Formula & Space group & Theory & Result \\
\hline
CsAsTe$_2$ & P2$_1$/c & r²SCAN+rVV10 & elongation of the equilibrium morphology 1.05; flatness of the Wulff polyhedron 1.148; percentage area of the main crystallographic form in the equilibrium habit 35 %; area-averaged γ of the equilibrium crystal shape (ECS) 0.21 J m⁻²; energy of formation for a particle 5 nanometres in size -0.493 eV atom⁻¹; Wulff shape sphericity Ψ 0.92 \\
CaCu5-type LaCo$_5$ & P6/mmm & r2SCAN & elongation of the equilibrium morphology 1.149; flatness of the Wulff polyhedron 1; percentage area of the main crystallographic form in the equilibrium habit 33 %; area-averaged γ of the equilibrium crystal shape (ECS) 1.60 J m⁻²; Wulff shape sphericity Ψ 0.97 \\
Hf2CuP & P21/m & r2SCAN & elongation of the equilibrium morphology 1.04; flatness of the Wulff polyhedron 1.09; area-averaged γ of the equilibrium crystal shape (ECS) 1.823 J m⁻²; energy of formation for a particle 5 nanometres in size -0.615 eV atom⁻¹; Wulff shape sphericity Ψ 0.90 \\
AgSn$_4$Se$_8$ & R$\bar{3}$m & r²SCAN+rVV10 & elongation of the equilibrium morphology 1; flatness of the Wulff polyhedron 1.421; percentage area of the main crystallographic form in the equilibrium habit 31 %; area-averaged γ of the equilibrium crystal shape (ECS) 0.42 J m⁻²; energy of formation for a particle 5 nanometres in size -0.323 eV atom⁻¹; Wulff shape sphericity Ψ 0.91 \\
InVO$_2$ & C2/m & r2SCAN & elongation of the equilibrium morphology 1.13; flatness of the Wulff polyhedron 1.53; percentage area of the main crystallographic form in the equilibrium habit 27 %; area-averaged γ of the equilibrium crystal shape (ECS) 0.66 J m⁻²; energy of formation for a particle 5 nanometres in size -1.923 eV atom⁻¹; Wulff shape sphericity Ψ 0.89 \\
Ag3ZnAl2 & Pmmn & r²SCAN+rVV10 & elongation of the equilibrium morphology 1.22; flatness of the Wulff polyhedron 1.01; percentage area of the main crystallographic form in the equilibrium habit 32 %; area-averaged γ of the equilibrium crystal shape (ECS) 1.129 J m⁻²; energy of formation for a particle 5 nanometres in size 0.106 eV atom⁻¹; Wulff shape sphericity Ψ 0.92 \\
YTh$_4$ & Immm & r2SCAN & elongation of the equilibrium morphology 1.01; flatness of the Wulff polyhedron 1.014; area-averaged γ of the equilibrium crystal shape (ECS) 1.09 J m⁻²; energy of formation for a particle 5 nanometres in size 0.321 eV atom⁻¹; Wulff shape sphericity Ψ 0.93 \\